DFT results

* Al5As3S3 in Pmm2: derived from r²SCAN and from AFQMC on cohesion (with the RPA's size correction) volume-normalised AFQMC cohesive energy 0.1822 eV/Å³